orthorhombic bismuth(III) selenide in Pnma, temperature: 300, bands: hse06, carriers: electrons, doping: 19 by strained cells' levels (r2SCAN, without spin-orbit coupling) -> deformation potential Ξ of the conduction band 2.3 eV